Simulation summary

Crystal; Case; Theory; Total density-of-states effective mass at 300 K [m₀]; Effective density of states N_eff at 300 K [×10¹⁹ per cm³]; Modelled thermopower at 300 K for a carrier density of 1 × 10¹⁸ cm⁻³ [μV/K]; Highest model-predicted power factor (PF) at 300 K [μW/(cm K²)]; Electronic dielectric constant; Static relative permittivity
ilmenite-type calcium metastannate; n-type conduction; PBEsol on HSE06 bands; 0.38; 0.60; -320; 3.8; 3.50; 10.9